Calculated properties

* Sc4N2S3 [C2/m]: r2SCAN magnetic moment 0.00 μB per formula unit
* BaO [F-43m]: r2SCAN magnetic moment 0.00 μB per formula unit
* Mg2CdP2 [P-3m1]: r2SCAN+rVV10 net magnetic moment per f.u. 0.00 μ_B
* In4Bi3P [P-43m]: r2SCAN+rVV10 total spin moment per formula unit 0.00 μB
* ScHfCoZn [P4mm]: HSE06 (remark: other calculations of this phase find no net moment) net magnetic moment per f.u. 0.75 μ_B
* TaNi4Bi [P4/nmm]: r2SCAN magnetic moment per formula unit 0.00 μB
* ScZnIn [Imm2]: r2SCAN magnetic moment 0.13 μB/formula unit
* RbLu3O5 [R3m]: r2SCAN+rVV10 total spin moment 0.00 μB per formula unit
* Cu32OTe24 [Cm]: r2SCAN total magnetic moment per formula unit 0.00 μB
* VCo3Pt12 [P4/mmm]: r2SCAN total magnetic moment 10.52 μB/formula unit
* Tm5Zn2Te2 [Cmce]: r2SCAN+rVV10 (remark: 4f moments left out; the magnetic order is undecided) total spin moment per formula unit 0.80 μB
* ThSi [Cmcm]: r2SCAN net magnetic moment 0.00 μB/formula unit
* LiAlO2 [Fd-3m]: r2SCAN net magnetic moment 0.00 μB per formula unit
* Tl2VO2(AsO4) [Pmc21]: r2SCAN magnetic moment 0.00 μB/formula unit
* CaScSbTe [P4/mmm]: r2SCAN+rVV10 magnetic moment 0.00 μB/formula unit
* K2AgVS4 [Fddd]: r2SCAN+rVV10 total spin moment per formula unit 0.00 μB
* CsMnBr3 [P63/mmc]: BEEF-vdW (remark: in its own antiferromagnetic order) magnetic moment 0.00 μB/formula unit
* SnB3O6 [Pa-3]: PBEsol magnetic moment per formula unit 0.00 μB
* Ni2HfO5 [P2_1/c]: r2SCAN+U (remark: the magnetic order is undecided) magnetic moment per formula unit 1.00 μB
* Rh2Si2Se [P-3m1]: r2SCAN+rVV10 net magnetic moment 0.00 μB per formula unit
* KLiC2 [Pnma]: r2SCAN+rVV10 magnetic moment 0.00 μB/formula unit
* ErNiIn [P-62m]: PBEsol (remark: 4f moments left out) total spin moment 0.00 μB/formula unit
* Hf2Ta2C2AsP [P-6m2]: r2SCAN magnetic moment 0.00 μB/formula unit
* SrCuScSe3 [Cmcm]: r2SCAN magnetic moment 0.00 μB/formula unit
* UOsB4 [Cmmm]: r2SCAN magnetic moment 0.00 μB/formula unit
* BaPu2O4 [Fd-3m]: r2SCAN+U net magnetic moment 10.00 μB per formula unit
* half-Heusler FeTiTe: r2SCAN total magnetic moment per formula unit 0.00 μB
* Ca(OH)Cl·H2O [Cm]: r2SCAN+D3 magnetic moment per formula unit 0.00 μB
* Cu2Ga [I4/mmm]: r2SCAN net magnetic moment 0.00 μB/formula unit
* MoCoAgCu [F-43m]: revPBE (remark: another spin order may be lower) total spin moment per formula unit 0.96 μB
* Mn2Ni4AuSi [R-3m]: MS2 (remark: another spin order may be lower) net moment 9.16 μB/formula unit
* Zr3Cu4Si2 [P-62m]: r2SCAN magnetic moment per formula unit 0.00 μB